Task: estimate the optPBE-vdW result for Ta2Ru3VN6 (P-6m2).
Answer: conventional cell volume 127.4 Å³, number of formula units Z 1 and volume per atom 10.61 Å³